Crystal	Symmetry	Functional	Remark	Net magnetic moment [μB/formula unit]
CsPF6	R-3m	r2SCAN+rVV10	-	0.00
manganese nickel silicide (Mn15Ni8Si6)	Fm-3m	r2SCAN+rVV10	the magnetic order is undecided	47.77
cesium neptunium fluoride (Cs4NpF10)	I4/m	r2SCAN	-	0.00
SiI2ClF5	P1	r2SCAN+D4	-	0.00
Mn-Ru-Al-Ga compound Mn4Ru2Al3Ga3	I4/mmm	r2SCAN+rVV10	another spin order may be lower	12.58
gallium aluminum oxide (Ga2Al4O9)	P-3c1	r2SCAN	-	0.00
copper zinc tantalum oxide (Cu3Zn2TaO6)	C2/m	HSEsol	-	0.00
praseodymium uranium telluride (PrUTe6)	Amm2	r2SCAN+rVV10	4f moments left out	0.00